First-principles data

Ir3NiSi2 (No. 115) | DFT (r2SCAN) | unit cell volume (6 atoms) 85.05 Å³
Ba2ZnBr2Cl4 (No. 139) | r²SCAN+rVV10 | unit cell volume (Z = 2) 485.3 Å³ | volume per atom 26.96 Å³
gamma-molybdenum monocarbide (No. 187) | DFT (r2SCAN) | unit cell volume 20.68 Å³ | number of formula units Z 1 | volume per atom 10.34 Å³
RhPt2Zn (P4/mmm) | optB88-vdW | unit cell volume (Z = 1) 59.29 Å³ | volume per atom 14.82 Å³
Mg6PtAg (No. 139) | BLYP | unit cell volume 322.4 Å³ | number of atoms in the cell 16
rock-salt tungsten mononitride | DFT (r2SCAN) | unit cell volume 81.36 Å³ | number of atoms in the cell 8
germanium nitride (No. 159) | DFT (LDA) | unit cell volume (28 atoms) 335.4 Å³
CoPdSb2 (P-3m1) | DFT-PBEsol | unit cell volume (4 atoms) 72.22 Å³ | volume per atom 18.06 Å³
LaCu2InO5 (No. 11) | DFT (r2SCAN) | unit cell volume (Z = 2) 225.9 Å³
MAX-phase Mo2GaC | DFT-PBEsol | unit cell volume (8 atoms) 104.3 Å³ | volume per atom 13.04 Å³
ZrSn3O8 (Cm) | PET-OMat-S+D3(BJ) (machine-learned potential) | unit cell volume 348.9 Å³ | number of atoms in the cell 24
AgMn2FeS4 (No. 121) | hybrid DFT (HSE06) | unit cell volume 347.7 Å³ | number of formula units Z 2
NaNiHf2F11 (No. 12) | PBE+U | unit cell volume 428.7 Å³ | number of atoms in the cell 30
Si5NbAl2C4 (No. 156) | PET-OMAD-S (machine-learned potential) | unit cell volume (Z = 1) 134.9 Å³
MnGa4 (No. 229) | r²SCAN+rVV10 | unit cell volume 170.7 Å³ | number of formula units Z 2
Zn3Al2Se6 (No. 5) | r²SCAN+rVV10 | unit cell volume 511.5 Å³ | number of formula units Z 2
Mg3CdSc6Ag2 (No. 107) | DFT-PBEsol | unit cell volume 507.0 Å³ | number of formula units Z 2
YPS (No. 129) | DFT (r2SCAN) | unit cell volume 116.5 Å³ | number of atoms in the cell 6
BaSr2SnO (No. 123) | DFT (LDA) | unit cell volume 135.5 Å³ | number of atoms in the cell 5
Sr3CuFe2O8 (No. 25) | r²SCAN+U | unit cell volume (Z = 1) 170.1 Å³
ZnSiO3 (Pmn21) | DFT (r2SCAN) | unit cell volume 131.5 Å³ | number of formula units Z 2
Ta2NbMoP4 (No. 156) | r²SCAN+SOC | unit cell volume 123.8 Å³ | number of formula units Z 1 | volume per atom 15.48 Å³
Ga2Al3BAs6 (Cm) | DFT (r2SCAN) | unit cell volume 510.0 Å³ | number of formula units Z 2
Y2AlAg (Fm-3m) | DFT (r2SCAN) | unit cell volume (16 atoms) 385.9 Å³ | volume per atom 24.12 Å³